r2SCAN+rVV10 gives C8H10K2N2Zn (C2/c) a N quadrupolar coupling constant CQ (absolute value) of 3.72 MHz and a highest-frequency N NQR line of 2.86 MHz.
r²SCAN gives La5Sn2O12 (C2/m) a formation energy of -3.03 eV/atom.
r²SCAN gives ordered BaMg1.5Zn0.5Ge2 (P-4m2) a Ba 5d contribution to N(EF) in states per eV per Ba atom of 0.13, a Zn 3d contribution to N(EF) in states per eV per Zn atom of 0.010, a Ge 4s contribution to N(EF) in states per eV per Ge atom of 0.029 and a Ge 4p contribution to N(EF) in states per eV per Ge atom of 0.40.
HSE06 predicts that Cu replacing Sn in melt-quenched amorphous Sn0.3333O0.6667 (mean over sites) (remark: this method missed its lab check; a learned potential made the glass; only 3 of 6 sites gave a value) has a -1 → 0 charge transition level above the valence band top, atoms fixed in the relaxed structure of charge state -1 of 0.27 eV and a vertical charge transition level below the CBM, charge -1 to 0 of 2.06 eV.